Calculated properties

## Pt6RhRu (C2/m)
r2SCAN meta-GGA results
volume scaling exponent of the magnetic moment: 7.44
bulk modulus: 255 GPa